We ran optB88-vdW on CdS4Y2 thiospinel and found that its volume of the conventional unit cell (Z = 8) is 1432 Å³.
We ran r²SCAN+rVV10 on tetragonal Bi5Ta3 (P4/mmm, tetragonal) and found that its volume of the conventional unit cell is 2017 Å³ and its number of atoms in the cell is 72.
We ran r2SCAN on monoclinic C4Ta2TiV (P2/m, monoclinic) and found that its volume of the conventional unit cell is 82.87 Å³, its number of formula units Z is 1 and its volume per atom is 10.36 Å³.
We ran PET-OMat-S (machine-learned potential) on tetragonal AlCuRu (I4mm, tetragonal) and found that its volume of the conventional unit cell (Z = 2) is 79.33 Å³.
We ran r²SCAN+rVV10 on PtTe2 (P-3m1) and found that its volume of the conventional unit cell is 74.97 Å³, its number of atoms in the cell is 3 and its volume per atom is 24.99 Å³.
When tetragonal AgAuPtY (I-4m2, tetragonal) is calculated with LDA, the volume of the conventional unit cell is 141.5 Å³ and the number of atoms in the cell is 8.
We ran r²SCANh on monoclinic Ga20O48VY11 (C2, monoclinic) and found that its volume of the conventional unit cell is 1826 Å³, its number of formula units Z is 2 and its volume per atom is 11.41 Å³.
We ran RPBE on ErPt2 (Fd-3m) and found that its volume of the conventional unit cell (Z = 8) is 458.6 Å³ and its volume per atom is 19.11 Å³.
We ran PET-OMat-S+D3(BJ) (machine-learned potential) on cubic ordered Zn0.25Cd0.75Te (P-43m, cubic) and found that its volume of the conventional unit cell is 263.8 Å³ and its number of atoms in the cell is 8.
We ran MACE-MPA-0 (machine-learned potential) on rhombohedral As5BGa4 (R3m, rhombohedral) and found that its volume of the conventional unit cell (hexagonal axes) is 653.8 Å³, its number of formula units Z is 3 and its volume per atom is 21.79 Å³.
When monoclinic O2Si (Cc, monoclinic) is calculated with PBEsol, the volume of the conventional unit cell (Z = 8) is 372.2 Å³ and the volume per atom is 15.51 Å³.
We ran HSE06 on trigonal CV2 (P-3m1, trigonal) and found that its volume of the conventional unit cell (3 atoms) is 31.46 Å³.
When orthorhombic GeSe is calculated with r²SCAN0, the volume of the conventional unit cell is 196.7 Å³, the number of atoms in the cell is 8 and the volume per atom is 24.59 Å³.
We ran PBEsol on monoclinic GeHf4Si3 (P2/m, monoclinic) and found that its volume of the conventional unit cell is 138.1 Å³ and its number of formula units Z is 1.
When olivine-type EuGeNaO4 is calculated with r2SCAN, the volume of the conventional unit cell is 401.2 Å³ and the number of atoms in the cell is 28.
When monoclinic AcO4RbTi (P21/m, monoclinic) is calculated with r2SCAN, the volume of the conventional unit cell is 313.9 Å³ and the number of formula units Z is 2.
When cubic Pt4SnSr (F-43m, cubic) is calculated with AM05, the volume of the conventional unit cell (Z = 4) is 445.4 Å³ and the volume per atom is 18.56 Å³.
When trigonal Nb2PtSe8Sn (P3m1, trigonal) is calculated with rev-vdW-DF2, the volume of the conventional unit cell is 275.5 Å³ and the number of formula units Z is 1.
We ran r2SCAN on Ba4B2ON4 (Cmce) and found that its volume of the conventional unit cell (44 atoms) is 844.8 Å³ and its volume per atom is 19.20 Å³.
We ran PBE on trigonal AgPt2Ru (P3m1, trigonal) and found that its volume of the conventional unit cell is 62.60 Å³ and its number of formula units Z is 1.
When orthorhombic CdCs2Ge3S8 (P212121, orthorhombic) is calculated with HSEsol, the volume of the conventional unit cell is 1628 Å³, the number of formula units Z is 4 and the volume per atom is 29.08 Å³.
We ran HSE06 on tetragonal Al4As3Sb (P-4m2, tetragonal) and found that its volume of the conventional unit cell is 194.9 Å³, its number of formula units Z is 1 and its volume per atom is 24.37 Å³.
We ran r²SCAN+D4 on BrCu-IV and found that its volume of the conventional unit cell (Z = 2) is 86.48 Å³.
We ran PBEsol on hexagonal MnSb2Sc3Zr3 (P-62m, hexagonal) (remark: doubtful: it relaxed to a cell whose proportions differ from the given one's by over 8%) and found that its volume of the conventional unit cell (Z = 1) is 190.0 Å³.
When rhombohedral B2O6Tl2Zr (R-3m, rhombohedral) is calculated with r²SCAN+rVV10, the volume of the conventional unit cell (hexagonal axes) is 460.3 Å³ and the number of atoms in the cell is 33.
When Nb3MoS7Se (P3m1) is calculated with GFN1-xTB (tight binding), the volume of the conventional unit cell is 201.3 Å³, the number of formula units Z is 1 and the volume per atom is 16.77 Å³.
We ran r2SCAN on trigonal CMoV (P3m1, trigonal) and found that its volume of the conventional unit cell (Z = 1) is 34.86 Å³.
We ran PBEsol on orthorhombic CrMnO8VW (Cmm2, orthorhombic) and found that its volume of the conventional unit cell is 244.8 Å³ and its number of formula units Z is 2.
When monoclinic BiClHg3I2 (Pm, monoclinic) is calculated with B3PW91, the volume of the conventional unit cell is 288.0 Å³ and the number of formula units Z is 1.
We ran HSEsol on monoclinic Ag2O3Ti (C2/c, monoclinic) and found that its volume of the conventional unit cell is 628.3 Å³ and its number of atoms in the cell is 48.
When orthorhombic NiPtSi2 (Pmn21, orthorhombic) is calculated with PBE, the volume of the conventional unit cell is 111.3 Å³ and the number of atoms in the cell is 8.
When InVO4 (I41/a) is calculated with CAM-B3LYP, the volume of the conventional unit cell is 263.8 Å³ and the number of formula units Z is 4.